At the r²SCAN+rVV10 level, Cs<sub>3</sub>ScCl<sub>6</sub> (space group P2<sub>1</sub>/c, #14) shows a unit-cell volume of 703.2 Å³ and a number of formula units Z of 2.